cubic TaKO₃; r2SCAN shifted to the HSE06 gap; static index of refraction (electronic only): 2.11; high-frequency dielectric constant: 4.45; index of refraction at 589 nm: 2.18; Abbe no.: 22; direct absorption onset at α = 1 μm⁻¹: 4.26 eV; computed excess of the optical onset over the energy gap: 0.68 eV; vs experimental value: refractive index 2.24 (cubic perovskite, single crystal, paraelectric phase), electronic permittivity 4.592
C₂₂H₃₄O₄ in No. 2; r2SCAN+rVV10; formation energy relative to the convex hull: 139 meV per atom; atomisation energy per atom: 4.55 eV/atom; D_calc: 1.32 g/cm3
RuMn₂Cr in No. 225; r²SCAN; ε′(633 nm): 1.7; imaginary dielectric function ε2(633 nm): 18
P41212 SiO2(100) on F-43m CdS(110); r2SCAN+rVV10 with HSE06 band edges; hole barrier from SiO₂ into CdS: -2.84 eV; electron barrier from CdS into SiO₂: 2.60 eV
WEuF₆ in No. 12; HSE06; computed lowest direct bandgap: 0.40 eV
Ir₂Y₆O in No. 14; r²SCAN; D_calc: 7.31 g/cm3; decomposition energy ΔEd (compound minus competing phases): 28 meV per atom; atomisation energy per atom: 5.87 eV/atom; DOS(EF): 0.76 per eV per atom
Ru₄MgSr₁₀O₂₀ in No. 87, absolute temperature 600 K; r²SCAN; lattice thermal conductivity along the a axis: 2.4 W m-1 K-1; κL along b: 2.4 W m-1 K-1; lattice thermal conductivity κl in the c direction: 1.9 W m-1 K-1
(101̄0)-oriented Zn₂Ni₂NbTi surface in No. 164, slab thickness = 14.7 Å; r²SCAN; mean nearest-neighbour distance: 2.482 angstrom; slab thickness d between the centres of the outermost atoms: 13.71 angstrom; shortest interatomic distance: 2.364 angstrom